DFT results

DFT-PBE gives V₂Si₂O₇ [C2/m] a unit-cell volume of 239.8 Å³ and a number of atoms in the cell of 22.

MACE-MPA-0 (machine-learned potential) gives Ba₄Sr₆CoPd [Pmmm] a volume of the unit cell (12 atoms) of 589.0 Å³.

MACE-MPA-0 (machine-learned potential) gives rock-salt BaSe [Fm3̄m] a unit cell volume of 296.6 Å³ and a number of formula units Z of 4.

DFT (r2SCAN) predicts that Zr₅Sb₂ [Ibam] has a volume of the unit cell of 635.0 Å³ and a number of atoms in the cell of 28.

rev-vdW-DF2 predicts that K₂Sc₂As₂O [I4/mmm] has a volume of the unit cell (Z = 2) of 318.6 Å³.

MEAM (force field) predicts that VNi₇ [P6̄m2] has a unit cell volume (Z = 1) of 92.46 Å³.

r2SCAN+rVV10 predicts that RbLiBeBr4 [P21/m] has a cell volume V (14 atoms) of 378.1 Å³.

DFT (r2SCAN) gives Ti19N20 [I4/m] a unit cell volume of 751.9 Å³ and a number of formula units Z of 2.